DFT results

formula	space group	functional	WGP extinction ratio at 365 nm [dB]	WGP transmission T (λ = 365 nm) [%]
Sc4SiTe3	#13	Meep, on r2SCAN	22.6	67
HgTiS2	#166	Meep, on r2SCAN+rVV10	11.3	70